Simulation summary

## FeZr2 (I4/mcm)
HISS results
volume of the conventional unit cell (Z = 4): 222.8 Å³

## Al₂TiO₅ (P2/m)
r²SCAN results
volume of the conventional unit cell (32 atoms): 328.6 Å³

## ZrPdAu2 (Pmmn)
r²SCAN results
volume of the conventional unit cell: 139.9 Å³
number of formula units Z: 2
volume per atom: 17.49 Å³

## glaserite-type Na₃Fe(PO₄)₂
r²SCAN+U results
volume of the conventional unit cell: 631.1 Å³
number of formula units Z: 4